## β-Si3N4, pair made of a germanium substitutional on silicon and a germanium substitutional on silicon
DFT (r2SCAN) results
pair binding energy (> 0 is attractive) for (Ge_Si–Ge_Si)^× from Ge_Si^× + Ge_Si^×: -0.05 eV
pair binding energy (> 0 is attractive) for (Ge_Si–Ge_Si)′′ from Ge_Si′′ + Ge_Si^×: 0.11 eV